Simulation summary

| Compound | Space group | System | Method | Remark | Result | expt. |
|---|---|---|---|---|---|---|
| TaAl | Pm-3m | - | r2SCAN+SOC | - | density of states within about 0.2 eV of the Fermi level 0.898 states/eV per atom | - |
| MoAs2 | C2/m | +3.6% biaxial strain in the (001) plane, other dimensions held | DFT-HSE06 | - | density of states within about 0.2 eV of the Fermi level 0.295 states/eV per atom | - |
| CuInOTe | P4/nmm | - | DFT-PBEsol | - | density of states within about 0.2 eV of the Fermi level 0.341 states/eV per atom; elastic constant C11 109.6 GPa; elastic constant C12 68.46 GPa; elastic constant C13 35.49 GPa; elastic constant C33 79.09 GPa; elastic constant C44 -6.97 GPa | - |
| SrPtAs2 | Cmcm | - | DFT-r2SCAN | - | density of states within about 0.2 eV of the Fermi level 0.299 states/eV per atom | - |
| HfCuGe2 | P4/nmm | - | DFT-PBEsol | - | density of states within about 0.2 eV of the Fermi level 0.393 states/eV per atom | - |
| Co2AlSi | - | (110)-oriented film, thickness ≈ 8 Å, indices referred to the ordered cell, In substituted for the outermost Al | HISS | - | density of states within about 0.2 eV of the Fermi level 0.268 states/eV per atom; largest spin moment on one atom 1.236 μB | - |
| B19 CdAu | Pmma | - | HLE17 | - | density of states within about 0.2 eV of the Fermi level 0.278 states/eV per atom; mean Fermi velocity 13.59 10⁵ m/s | - |
| (001)-oriented Pt2Ni8Ga surface | C2/m | film thickness 10.9 Å | DFT-r2SCAN | - | density of states within about 0.2 eV of the Fermi level 0.923 states/eV per atom; spin polarisation near the Fermi level -62.24 %; largest spin moment on one atom 0.882 μB | - |
| Cu5In | C2/m | +1.5% (001) biaxial strain | DFT-PBEsol | - | density of states within about 0.2 eV of the Fermi level 0.318 states/eV per atom; energy relative to the unstrained cell 4.208 meV/atom; mean in-plane stress, positive in tension 3.208 GPa | - |
| AuCu2Li | I-4m2 | +0.8% (110) biaxial strain | DFT-PBEsol | - | density of states within about 0.2 eV of the Fermi level 0.262 states/eV per atom; mean Fermi velocity 9.778 10⁵ m/s; energy relative to the unstrained cell 1.015 meV/atom; mean in-plane stress, positive in tension 1.645 GPa | - |
| InB3P2Sb2 | P3m1 | - | rMGGAC | - | density of states within about 0.2 eV of the Fermi level 0.101 states/eV per atom | - |
| Mo4RuPt2Ni | Amm2 | - | DFT (LDA) | - | density of states within about 0.2 eV of the Fermi level 0.999 states/eV per atom | - |
| TiTa2 | I4/mmm | - | DFT-PBEsol | - | density of states within about 0.2 eV of the Fermi level 1.827 states/eV per atom; mean Fermi velocity 3.385 10⁵ m/s | - |
| HI | Fm-3m | at 1.5 GPa | r2SCAN-L | - | density of states within about 0.2 eV of the Fermi level 0.573 states/eV per atom; mean Fermi velocity 5.031 10⁵ m/s | - |
| NiO | Pm-3m | - | DFT (LDA) | not the ground state | density of states within about 0.2 eV of the Fermi level 1.110 states/eV per atom; mean Fermi velocity 2.068 10⁵ m/s; spin polarisation near the Fermi level -59.22 %; largest spin moment on one atom 1.359 μB | NiO (rock salt, Fm-3m): ordered moment 2 μB (for Ni) |
| NiCu3 | Pmm2 | keeping the AuCu3 lattice | DFT-HSE06 | - | density of states within about 0.2 eV of the Fermi level 0.309 states/eV per atom; mean Fermi velocity 8.254 10⁵ m/s | - |